First-principles data

Q: What does SCAN give for Ni2Co3Ge (space group P-3m1) (remark: doubtful)?
A: The unit cell volume is 67.30 Å³ and the number of formula units Z is 1.

Task: estimate the RPBE result for SnHfSi2O8 (space group Pmmm).
Answer: unit cell volume (Z = 1) 130.4 Å³

Q: What does DFT (r2SCAN) give for Ba2SrGa2O6 (space group C2/m)?
A: The volume of the conventional unit cell is 383.1 Å³, the number of formula units Z is 2 and the volume per atom is 17.42 Å³.

Q: What does PET-MAD-S 1.6 (machine-learned potential) give for Ga4Bi3Sb (space group P-43m)?
A: The unit-cell volume is 250.7 Å³ and the number of atoms in the cell is 8.

Q: What does EAM (force field) give for CoNiCu3 (space group R3m)?
A: The unit-cell volume (hexagonal axes, 15 atoms) is 172.3 Å³ and the volume per atom is 11.49 Å³.

Q: What does DFT (r2SCAN) give for Ba3Ir2Ga (space group P4/mmm)?
A: The volume of the conventional unit cell (Z = 1) is 206.2 Å³.

Q: What does SevenNet-l3i5 (machine-learned potential) give for Rb2PdF6 (space group P-3m1)?
A: The cell volume is 157.1 Å³ and the number of formula units Z is 1.

Task: estimate the r2SCAN+rVV10 result for La3AlCl2 (space group P4/mmm).
Answer: cell volume 213.9 Å³ and number of formula units Z 1

Q: What does DFT (r2SCAN) give for rock-salt LaN (space group Fm-3m)?
A: The unit cell volume is 149.3 Å³, the number of atoms in the cell is 8 and the volume per atom is 18.66 Å³.

Task: estimate the r2SCAN+U result for Ba2Sr3V3O13 (space group P-3).
Answer: volume of the conventional unit cell 677.5 Å³, number of atoms in the cell 42 and volume per atom 16.13 Å³

Task: estimate the r2SCANh result for Ho2Sn2O7 (space group Fd-3m).
Answer: cell volume 1102 Å³, number of atoms in the cell 88 and volume per atom 12.52 Å³

Task: estimate the rev-vdW-DF2 result for In4AlN4Sb (space group R3m).
Answer: unit cell volume (hexagonal axes) 545.0 Å³, number of formula units Z 3 and volume per atom 18.17 Å³